DFT results

Calculations on KCu3S2 (potassium copper sulfide) (P-3m1) with PBE, under hydrostatic pressure yield a hydrostatic bulk modulus of 15 GPa.

With r2SCAN, under hydrostatic pressure, we obtain for elpasolite Cs2NaScF6 a hydrostatic bulk modulus of 41 GPa.